Computed values

## LiBSe<sub>2</sub> [R3m, #160]
r2SCAN results
cell volume V (hexagonal axes, 12 atoms): 218.5 Å³

## SnCdSe2 [P63mc]
LDA results
volume of the conventional unit cell (8 atoms): 219.5 Å³
volume per atom: 27.44 Å³

## Hf2NbFe4Ge4 [Immm]
PBEsol results
unit cell volume: 314.7 Å³
number of formula units Z: 2

## SrCaO2 [P4/mmm]
LDA results
unit cell volume: 59.48 Å³
number of formula units Z: 1

## C<sub>13</sub>H<sub>20</sub>ClN<sub>3</sub>O<sub>2</sub> [P-1, #2]
r2SCAN+rVV10 results
cell volume: 679.4 Å³
number of atoms in the cell: 78

## SrPd2P4 [I4/mmm]
PBEsol results
unit cell volume: 265.5 Å³
number of atoms in the cell: 14

## La<sub>2</sub>CoAlO<sub>6</sub> [R-3, #148]
r2SCAN+rVV10 results
unit cell volume (hexagonal axes): 324.4 Å³
number of formula units Z: 3

## cubic copper ferrite [Fd-3m, #227]
r2SCAN results
unit cell volume: 586.9 Å³
number of formula units Z: 8

## YHfNi [P4/nmm, #129]
r2SCAN results
unit-cell volume (6 atoms): 129.0 Å³

## Sr<sub>2</sub>CaMoO<sub>6</sub> [C2/m, #12]
r2SCAN results
unit-cell volume: 276.3 Å³
number of formula units Z: 2
volume per atom: 13.82 Å³

## Ca<sub>23</sub>MnHf<sub>4</sub>O<sub>32</sub> [Cmmm, #65]
r2SCAN0 results
cell volume: 1703 Å³
number of atoms in the cell: 120
volume per atom: 14.19 Å³

## Ge [Cmcm]
PET-OMAD-S (machine-learned potential) results
cell volume V: 593.3 Å³
number of atoms in the cell: 24